{"compound": "Zn2GeSiN4", "space_group": "P21", "system": "Ge on Zn's site, site 2a at 0.41 0.5 0.88", "method": "r2SCAN with HSE06 band edges", "unpaired-electron count n_unp at a net charge of +2": 0.00, "unpaired-electron count n_unp at a net charge of +1": 1, "unpaired-electron count n_unp at a net charge of 0": 0.00}
{"compound": "SnGe3Si2N8", "space_group": "C2/m", "system": "neutral Ge vacancy (V_Ge) (6-fold site), supercell size: 28 atoms", "method": "r2SCAN", "total spin magnetic moment of the cell [μB]": 4, "largest local magnetic moment (spin contribution) [μB]": 0.598}
{"compound": "La4SiN2", "space_group": "Cmcm", "method": "r2SCAN", "avg. Bader vol. (La) [Å3]": 23.6, "avg. Bader vol. (Si) [Å3]": 33.3, "avg. Bader vol. (N) [Å3]": 16.9}
{"compound": "Li2ZnSiSe4", "space_group": "I-4", "method": "OFR2", "heat of formation [eV atom⁻¹]": -0.89}